Simulation summary

Compound  Space group  Case  lab value  Theory  Remark  Magnetization M [μ_B/atom]
orthorhombic HgMnS2  Pmc21, No. 26  -  -  DFT (LDA)  not the ground state  1.25
monoclinic O32SiSn3Ti12  C2, No. 5  -  -  r2SCANh  -  0.00
Er3InC  Pm-3m  on the lattice of Er3InO  -  HISS  -  1.81
rhombohedral AgF3Hg  R3c, No. 161  -  -  DFT-r2SCAN  -  0.00
orthorhombic CeN4Y3  Cmmm, No. 65  -  -  DFT-r2SCAN  -  0.00
tetragonal Cs2F5Fe  P4/mmm, No. 123  -  -  DFT-HSE06  -  0.00
tetragonal GeLi2S4Sn  I-42m, No. 121  -  -  r2SCAN+rVV10  -  0.00
ZrNbAg  P4/nmm  -  -  DFT-r2SCAN  -  0.00
La3ZnO6  Cmc21  -  -  DFT-r2SCAN  -  0.10
CaAg11Al  C2/m  -  -  DFT-r2SCAN  -  0.00
monoclinic HgMgNa3O6Sb  C2, No. 5  -  -  DFT-r2SCAN  -  0.00
orthorhombic Cu3Na3S2Se  Cmcm, No. 63  -  -  r2SCAN+rVV10  -  0.00
hexagonal B12LiMg5  P6/mmm, No. 191  -  -  DFT-r2SCAN  -  0.00
orthorhombic PdY3Zn3  Imm2, No. 44  -  -  DFT-r2SCAN  -  0.07
Zr6TiIn  P4/mmm  -  -  DFT-r2SCAN  -  0.00
CsYMo2O8  P2/c  -  -  DFT-r2SCAN  -  0.00
hexagonal CoZn8  P-62m, No. 189  -  -  DFT (LDA)  -  0.04
La7Ge3  P63mc  -  -  DFT-r2SCAN  -  0.00
hexagonal Mn2Tm  P63/mmc, No. 194  -  saturation moment per atom = 1.81 μB (hexagonal Laves C14, extrapolated value, magnetization)  DFT-r2SCAN  4f moments left out  0.00
inverse Heusler Mn2RuSn  F-43m, No. 216  lattice fixed to that of Mn2FeSn  -  DFT-PBEsol  doubtful  0.50
Rb2LiAlAs2  Pmmn  -  -  HSE06+D3  -  0.00
Fe2RhAl4  P2/m  -  -  DFT-r2SCAN  -  0.00
rhombohedral Bi2Cs3O12Ta3  R-3m, No. 166  -  -  DFT-r2SCAN  -  0.00
monoclinic O5W3  P21/c, No. 14  -  -  DFT-r2SCAN  -  0.00